Simulation summary

formula & symmetry & functional & magnetic moment [μB/formula unit] \\
\hline
ZrTiSi$_{3}$Sb & Cmcm, #63 & r2SCAN & 0.00 \\